Computed values

Q: What does AMSET in r²SCAN with spin-orbit coupling give for CdI2-type SnSe$_2$ (temperature: 300, carriers: holes, doping: 20)?
A: The Seebeck coefficient with 10²⁰ holes per cm³ at 300 K by AMSET is 223 μV/K.